## CoRh2Se4 (C2/m), +5.4% shear strain between [001] and [010]
PBEsol+DMFT results
Sommerfeld parameter γ: 15.029 mJ/(mol K²)

## tetragonal NV2 (I4_1/amd)
PBEsol+DMFT results
Sommerfeld parameter γ: 9.462 mJ/(mol K²)